1. Cs6ZnTl6Ge6 [R-3]: DFT (r2SCAN) unit cell volume (hexagonal axes, 57 atoms) 2266 Å³
2. K2AcScSe4 [P2/m]: r2SCAN+SOC unit-cell volume (8 atoms) 244.3 Å³, volume per atom 30.54 Å³
3. Mg2SnS4 [Pnma]: DFT (r2SCAN) unit-cell volume 610.1 Å³, number of atoms in the cell 28
4. Ta$_{4}$WRu$_{3}$ [No. 139]: DFT (r2SCAN) cell volume 255.2 Å³, number of formula units Z 2
5. Pb$_{3}$Si$_{5}$ [No. 156]: rev-vdW-DF2 cell volume V 213.0 Å³, number of atoms in the cell 8, volume per atom 26.63 Å³
6. Nb$_{5}$MoC$_{3}$N$_{3}$ [No. 156]: DFT-PBE cell volume 130.3 Å³, number of formula units Z 1, volume per atom 10.86 Å³
7. Mg$_{4}$NiRh [No. 65]: DFT (r2SCAN) conventional cell volume 201.3 Å³, number of atoms in the cell 12
8. lautite (CuAsS): DFT (r2SCAN) cell volume V 231.2 Å³, number of formula units Z 4
9. CuNi2Ag3Al2 [Pmm2]: EAM (force field) volume of the conventional unit cell 121.6 Å³, number of formula units Z 1, volume per atom 15.20 Å³
10. Ta$_{2}$W$_{2}$Co [No. 139]: PET-OMat-S (machine-learned potential) (remark: not the ground state) unit cell volume 159.2 Å³, number of atoms in the cell 10
11. BaSiAt [No. 82]: DFT (r2SCAN) volume of the conventional unit cell (Z = 8) 1063 Å³, volume per atom 44.28 Å³
12. Sr$_{7}$LaO$_{8}$ [No. 225]: r2SCAN+rVV10 cell volume (Z = 4) 1083 Å³
13. PdAuGaSb [No. 156]: WC cell volume 79.62 Å³, number of formula units Z 1
14. HgCd$_{15}$Ge$_{16}$N$_{32}$ [No. 1]: r2SCANh unit-cell volume 833.9 Å³, number of atoms in the cell 64
15. Ag$_{3}$Hg [No. 221]: hybrid DFT (HSE06) volume of the unit cell (4 atoms) 74.56 Å³, volume per atom 18.64 Å³
16. Cs$_{3}$Rb$_{3}$CdI$_{8}$ [No. 166]: r2SCAN+rVV10 cell volume (hexagonal axes) 2409 Å³, number of atoms in the cell 45, volume per atom 53.54 Å³
17. KTlSi [No. 187]: DFT-PBEsol cell volume (Z = 1) 94.82 Å³
18. LiGaSTe [No. 9]: hybrid DFT (HSE06) cell volume V (Z = 4) 394.0 Å³, volume per atom 24.62 Å³
19. ScAlN2 [I41/amd]: DFT-PBE unit cell volume 162.4 Å³, number of atoms in the cell 16, volume per atom 10.15 Å³
20. RbNaCe$_{2}$S$_{4}$ [No. 74]: r2SCAN+rVV10 volume of the conventional unit cell 874.9 Å³, number of atoms in the cell 32
21. TaRuCoAl [P4mm]: DFT (r2SCAN) volume of the unit cell (4 atoms) 55.12 Å³
22. Ti$_{3}$Ni$_{4}$Ge$_{2}$Si$_{2}$ [No. 71]: DFT-PBEsol volume of the unit cell (22 atoms) 287.5 Å³
23. AlGaS3 [R3c]: PET-OMat-S (machine-learned potential) volume of the unit cell (hexagonal axes) 543.4 Å³, number of formula units Z 6, volume per atom 18.11 Å³
24. Cs$_{2}$CaCl$_{2}$I$_{2}$ [No. 139]: OFR2 cell volume (Z = 2) 546.8 Å³, volume per atom 39.06 Å³
25. V$_{4}$Ge$_{2}$C [No. 189]: DFT (r2SCAN) unit cell volume (21 atoms) 268.8 Å³
26. W [Fm-3m]: AM05 conventional cell volume (4 atoms) 63.66 Å³
27. InGaNAs [No. 156]: r2SCAN+rVV10 cell volume V (Z = 1) 75.48 Å³
28. V$_{3}$Mn$_{3}$Sn$_{2}$ [No. 187]: DFT-PBEsol cell volume V (8 atoms) 112.7 Å³, volume per atom 14.08 Å³
29. AlB4N5 [I-4]: GFN1-xTB (tight binding) cell volume V (Z = 2) 137.8 Å³
30. SrIn2As2 [P63/mmc]: vdW-DF3-opt2 unit cell volume (Z = 2) 284.7 Å³, volume per atom 28.47 Å³
31. ZrGeO$_{4}$ [No. 65]: SevenNet-l3i5 (machine-learned potential) conventional cell volume 138.5 Å³, number of atoms in the cell 12
32. Sn$_{4}$GeSi$_{7}$ [No. 8]: WC unit cell volume (Z = 2) 602.7 Å³